{"formula": "Ga12Ir6Ba", "sg": "R-3m, rhombohedral", "xc": "r²SCAN", "average interband ε₂ between 800 and 2500 nm": 29}
{"formula": "Hf3TiSn2C2", "sg": "P3m1", "xc": "r²SCAN", "average interband ε₂ between 800 and 2500 nm": 23}